- BaLaAu2Sb2 (space group P63/mmc): r2SCAN+rVV10 interband ε2 at 0.5 eV 4.6, interband ε2 at 0.75 eV 4.3, interband ε2 at 1 eV 5.7, interband ε2 at 1.25 eV 13, interband ε2 at 1.5 eV 22, interband ε2 at 2 eV 11
- Pbcm PbO(100) on F-43m InAs(110): r2SCAN+rVV10 work of separation W_sep 0.27 J m⁻², shortest interatomic distance across the interface 3.61 angstrom, interface dipole (ID) -0.29 eV
- Pb2ScBiSn2O9 (space group Cmmm): HSE onset of the high-absorption region (α ≥ 10/μm) 3.816 eV, reflectivity at 589 nm 18.49 %, optical constant n at 589 nm 2.509, extinction coefficient κ (λ = 589 nm) 0.000, optical constant n at 193 nm 2.381, extinction coefficient κ (λ = 193 nm) 1.529
- monoclinic Ca₂FeSbO₆ (space group P2₁/c), temperature: 300 K: r2SCAN+U frequency below which phonons contribute 50% of κL 85 1/cm, frequency below which phonons contribute 90% of κL 206 1/cm
- Li2Ba2USe5 (space group C2/m): r2SCAN+rVV10 shifted to the HSE06 gap static refractive index n(0) 2.29, high-frequency relative permittivity 5.24, optical constant n at 589 nm 2.44, long-wavelength Δn 0.148, birefringence at 589 nm 0.263, absorption threshold for vertical transitions at α = 1 μm⁻¹ 2.49 eV
- monoclinic ZrO₂ (space group P2₁/c), scandium–scandium complex (ScZr–ScZr): HSE metastable acceptor ionization energy (-/0) 1.60 eV, metastable transition level ε(-/0) measured down from the CBM 3.61 eV, metastable transition level ε(2-/-) measured from the VBM 0.94 eV, metastable transition level ε(2-/-) measured down from the CBM 4.27 eV
- orthorhombic Se (space group C222₁): r2SCAN+rVV10 band gap pressure coefficient -288 meV/GPa, calculated derivative of the band gap with respect to ln V 3.89 eV, calculated volume deformation potential of the minimum direct band gap 0.59 eV, bulk modulus of elasticity 13.5 GPa [experimental value: Se (P3121): pressure slope of the gap = -200 meV/GPa, bulk modulus = 7.9 GPa (298 K, isothermal, crystalline)]
- monoclinic CsGaTe₂ (space group C2/c), in the unit cell of CsGaSe₂: r²SCAN static k value 8.5
- monoclinic Cs₃CoCl₇ (space group P2₁/c): HSE largest absolute integrated magnetization in any Co atomic sphere 1.50 Bohr magnetons
- TaCoGe (space group P4/nmm): r²SCAN lowest ω_opt(Γ) (< 0 if imaginary) 92.07 1/cm
- tetragonal MnPd₄Zn₅ (space group P4/mmm): r²SCAN free-carrier plasma frequency 4.95 eV, square root of the mean-square Fermi velocity 6.01 ×10⁵ m/s, λ × ρ0 12.7 ×10⁻¹⁶ Ω m², lowest plasma frequency ωp 3.60 eV, highest plasma frequency ωp in any direction 5.51 eV, resistivity–mean free path product along the best axis 10.3 ×10⁻¹⁶ Ω m²
- HfZrOs4Si2 (space group P4/mmm): r²SCAN theoretical density 15.10 g/cm3, cohesive energy Ec 7.22 eV/atom
- a-Si₀.₅₆H₀.₄₄ (mass density 1.968 g cm⁻³): r2SCAN with HSE06's shift (remark: a learned potential made the glass; this method failed a lab check: refractive index) index of refraction (n) for 633 nm light 3.221
- monoclinic MnO (space group Cm): r²SCAN smallest first-neighbour distance of oxygen 2.025 angstrom, maximum first-shell bond length around oxygen 2.036 angstrom
- RbMg4Bi2As (space group P4/mmm): HSE calculated Eg 0.97 eV
- monoclinic Hf₂Mn₃Si (space group C2/m): r²SCAN principal EFG component Vzz at the Hf site -7.88 ×10²¹ V/m², asymmetry parameter η of the Hf EFG tensor 0.23, Hf quadrupolar coupling constant CQ (absolute value) 642 MHz, highest nuclear quadrupole resonance frequency of hafnium 137 MHz, principal EFG component Vzz at the Si site -1.45 ×10²¹ V/m², asymmetry parameter η of the Si EFG tensor 1
- triclinic FrSb₂Te₄ (space group P-1): r2SCAN+rVV10 principal EFG component Vzz at the Fr site -10.2 ×10²¹ V/m², asymmetry parameter η of the Fr EFG tensor 0.61
- In2SnBi2 (space group C2/m), -1% biaxial strain in the (100) plane: GGA-PBEsol (remark: without LO-TO splitting) top zone-centre optical mode 113 1/cm
- Gd₂Ti₂O₇ pyrochlore: r²SCAN mean Gd Bader volume 14.1 Å^3, mean Ti Bader volume 6.8 Å^3, mean O Bader volume 12.9 Å^3
- tetragonal Ag₂BiCl₆ (space group P4₂/mnm): r2SCAN+rVV10 principal EFG component Vzz at the Ag site 1.99 ×10²¹ V/m², asymmetry parameter η of the Ag EFG tensor 0.85, principal EFG component Vzz at the Bi site 7.52 ×10²¹ V/m², asymmetry parameter η of the Bi EFG tensor 0.42, Bi quadrupolar coupling constant CQ (absolute value) 76.8 MHz, highest nuclear quadrupole resonance frequency of bismuth 12.6 MHz
- trigonal ZnBe₁₅O₁₆ (space group P3m1): r²SCAN volume 7.2 Å³ per atom
- cubic C(100) on orthorhombic Ag₂BaSnS₄(001): r2SCAN+rVV10 work of separation W_sep 1.37 J m⁻², shortest interatomic distance across the interface 1.81 angstrom, interface dipole (ID) 0.63 eV
- BaSi7N10 (space group Pc): r²SCAN peak center of the strongest Raman line 210 1/cm, percent area of the most intense Raman band 7, Raman efficiency dS/dΩ of the most intense line 11 ×10⁻⁹ per cm per sr, sum of the scattering efficiencies of all Raman lines 150 ×10⁻⁹ per cm per sr, average electronic dielectric constant 4.08
- tetragonal ZnSnP₂ (space group P-4m2): r2SCAN+SOC (remark: The undoped crystal's own electrons and holes change the coefficient by 10 μV/K or more up to 10¹⁸ per cm³ at 900 K, and the second set's often at heavier doping and lower temperature too. Those values hang on the gap, and on giving electrons and holes the same relaxation time. r2SCAN usually makes a gap too narrow. HSE06 gives these bands a gap of 1.27 eV) intrinsic a-axis conductivity normalised by the relaxation time τ at 600 K 0.0018 ×10¹⁸ per Ω m s, intrinsic a-axis conductivity normalised by the relaxation time τ at 900 K 0.054 ×10¹⁸ per Ω m s, undoped conductivity σ along lattice vector c divided by scattering time τ at 600 K 0.0015 ×10¹⁸ per Ω m s, undoped conductivity σ along lattice vector c divided by scattering time τ at 900 K 0.045 ×10¹⁸ per Ω m s
- orthorhombic Au₄Ga₂Sn (space group Cmmm): r²SCAN ratio of absorption cross-section to particle volume for a small sphere suspended in water at wavelengths of 400 to 700 nm 12 μm²/μm³, ratio of absorption cross-section to particle volume for a small sphere suspended in water at wavelengths of 700 to 1350 nm 2.0 μm²/μm³
- hexagonal Zr₅ZnAl₃ (space group P6₃/mcm): r²SCAN bulk modulus B 108 GPa
- monoclinic TlNpWO₆ (space group Cm), Mössbauer signal from 237Np nuclei: r²SCAN site-averaged isomer shift δIS (rel. to NpAl₂) -36 mm/s
- Al2SnTe (space group I-42d), at 300 K: r2SCAN+rVV10 lattice thermal conductivity κL in the a direction 19 W/mK, κL,b 19 W/mK, κL along c 17 W/mK
- hexagonal Y₃IrAu₂Zn₃ (space group P-62m): r²SCAN real part ε1 of the complex permittivity for 633 nm light -6.6, imaginary relative permittivity (2nk) at 633 nm 14
- Pb7Cl2F12 (space group P-6): r²SCAN powder d_eff 0.26 pm/V, maximum second-order NLO coefficient d for co-polarized fundamental and SH waves 0.38 pm/V, Miller δ 0.013 pm/V
- tetragonal SrLuSb (space group I4/mmm): HSE lowest ω_opt(Γ) (< 0 if imaginary) 72.51 1/cm
- R-3c Ga2O3(10-11) on R-3m KLaTe2(10-14): r2SCAN+rVV10 work of separation W_sep 0.83 J m⁻², shortest interatomic distance across the interface 2.32 angstrom, interface dipole (ID) 1.21 eV